Cu5PuBr12 (space group C2/m) | r2SCAN+rVV10 | volume of the unit cell (Z = 2): 936.0 Å³
ZrAgIn2 (space group P4/mmm) | MACE-MPA-0 (machine-learned potential) | volume of the unit cell: 85.13 Å³ | number of atoms in the cell: 4 | volume per atom: 21.28 Å³
Ru3Ag2Co2 (space group Cm) | HSEsol (remark: doubtful: it relaxed to a cell whose proportions differ from the given one's by over 8%) | volume of the unit cell (14 atoms): 196.5 Å³
ZrSnS4 (space group C2/c) | r2SCAN+D3(BJ) | volume of the unit cell (Z = 4): 554.4 Å³
ZrCrN2 (space group P-6m2) | DFT-PBE | volume of the unit cell: 41.02 Å³ | number of atoms in the cell: 4
InMgKSb2 (space group I-4m2) | HSEsol | volume of the unit cell (10 atoms): 317.3 Å³
Al5InP6 (space group Cm) | PET-OMAD-S (machine-learned potential) | volume of the unit cell: 509.2 Å³ | number of formula units Z: 2 | volume per atom: 21.22 Å³
Na3NbO4 (space group C2/m) | r2SCAN+rVV10 | volume of the unit cell: 763.5 Å³ | number of atoms in the cell: 64